## YMo2F11 (space group Ibam, #72)
r²SCAN+U shifted to the HSE06 gap results
zero-frequency electronic refractive index: 1.63
optical dielectric constant: 2.66
index of refraction n for 589 nm light: 1.65
long-wavelength birefringence: 0.030
birefringence at 589 nm: 0.035
reciprocal dispersive power: 35

## Na3Rh3SnO8 (space group R-3m)
r²SCAN shifted to the HSE06 gap results
zero-frequency electronic refractive index: 2.15
optical dielectric constant: 4.64
index of refraction n for 589 nm light: 2.24
long-wavelength birefringence: 0.283
birefringence at 589 nm: 0.329
reciprocal dispersive power: 17

## MgScGaO4 (space group Imma)
r²SCAN shifted to the HSE06 gap results
zero-frequency electronic refractive index: 1.86
optical dielectric constant: 3.46
index of refraction n for 589 nm light: 1.89
long-wavelength birefringence: 0.028
birefringence at 589 nm: 0.030
reciprocal dispersive power: 44

## TlSrTeBr (space group R3m, #160)
r²SCAN+rVV10 shifted to the HSE06 gap results
zero-frequency electronic refractive index: 2.34
optical dielectric constant: 5.45
index of refraction n for 589 nm light: 2.52
long-wavelength birefringence: 0.024
birefringence at 589 nm: 0.042
absorption threshold for vertical transitions at α = 1 μm⁻¹: 2.96 eV

## Rb3K4AgF8 (space group C2/m, #12)
r²SCAN shifted to the HSE06 gap results
zero-frequency electronic refractive index: 1.45
optical dielectric constant: 2.10
index of refraction n for 589 nm light: 1.46
long-wavelength birefringence: 0.000
birefringence at 589 nm: 0.000
reciprocal dispersive power: 80

## In(NH3)(NH2)F2 (space group P2_1/c, #14)
r²SCAN+rVV10 shifted to the HSE06 gap results
zero-frequency electronic refractive index: 1.60
optical dielectric constant: 2.55
index of refraction n for 589 nm light: 1.61
long-wavelength birefringence: 0.028
birefringence at 589 nm: 0.030
reciprocal dispersive power: 59

## K2PtP2 (space group Cmcm, #63)
r²SCAN+rVV10 shifted to the HSE06 gap results
zero-frequency electronic refractive index: 2.92
optical dielectric constant: 8.52
index of refraction n for 589 nm light: 3.25
long-wavelength birefringence: 0.889
birefringence at 589 nm: 0.892
absorption threshold for vertical transitions at α = 1 μm⁻¹: 1.37 eV

## CrTiV2O6 (space group R3, #146)
r²SCAN+U shifted to the HSE06 gap results
zero-frequency electronic refractive index: 2.76
optical dielectric constant: 7.62
index of refraction n for 589 nm light: 3.29
long-wavelength birefringence: 0.121
birefringence at 589 nm: 0.822
absorption threshold for vertical transitions at α = 1 μm⁻¹: 1.62 eV

## C21H16N2 (space group P-1, #2)
r²SCAN+rVV10 shifted to the HSE06 gap results
zero-frequency electronic refractive index: 1.80
optical dielectric constant: 3.26
index of refraction n for 589 nm light: 1.85
long-wavelength birefringence: 0.184
birefringence at 589 nm: 0.203
reciprocal dispersive power: 23

## BiAsO3 (space group P2_1/m, #11)
r²SCAN shifted to the HSE06 gap+SOC results
zero-frequency electronic refractive index: 2.23
optical dielectric constant: 4.97
index of refraction n for 589 nm light: 2.34
long-wavelength birefringence: 0.130
birefringence at 589 nm: 0.165
absorption threshold for vertical transitions at α = 1 μm⁻¹: 3.41 eV

## C7H7BF3KO (space group Pca2_1, #29)
r²SCAN+rVV10 shifted to the HSE06 gap results
zero-frequency electronic refractive index: 1.61
optical dielectric constant: 2.58
index of refraction n for 589 nm light: 1.64
long-wavelength birefringence: 0.105
birefringence at 589 nm: 0.118
reciprocal dispersive power: 28

## LiTlMoO4 (space group Cm, #8)
r²SCAN shifted to the HSE06 gap results
zero-frequency electronic refractive index: 1.93
optical dielectric constant: 3.71
index of refraction n for 589 nm light: 1.98
long-wavelength birefringence: 0.011
birefringence at 589 nm: 0.014
reciprocal dispersive power: 25